At the r2SCAN+U level, triclinic MgFeP₂O₇ (P1̄, #2) (T/K = 300) shows a median phonon group velocity (heat-carrying modes, minimum-κ direction) of 1.7 km/s and a median phonon lifetime (heat-carrying modes, minimum-κ direction) of 6.3 ps.
At the r2SCAN with HSE06 band edges level, Si on B's site in BaHf(BO3)2 (R-3c) shows a zero-phonon energy for hole capture at a centre of charge 0 of 3.70 eV, a lattice reorganization energy λ (h⁺ capture, initial q = 0) of 1.95 eV, a ⟨ħω⟩ (h⁺ capture, initial q = 0) of 54 meV, a lower bound on the Huang–Rhys factor S for hole capture in charge state 0 of 36.3, a classical barrier ΔE_b for non-radiative hole capture in the 0 charge state of 0.39 eV and a peak emission energy E_em for hole capture at charge 0 (if radiative) of 1.75 eV.